First-principles data

r²SCAN gives SnReSe$_{4}$ (space group #12) (remark: doubtful: it includes the strain energy of another functional's geometry) a heat of formation of -0.3 eV per atom.